DFT results

DFT (r2SCAN) gives Cs2AuCuSeS (P1) a unit-cell volume (Z = 1) of 222.0 Å³.

PET-MAD-S 1.6 (machine-learned potential) gives Mg3Te2S (Cc) a volume of the unit cell of 708.6 Å³ and a number of atoms in the cell of 24.